Computed values

[DFT-r2SCAN] Al6SbAs5 (Cm): volume of the conventional unit cell = 594.2 Å³, number of atoms in the cell = 24, volume per atom = 24.76 Å³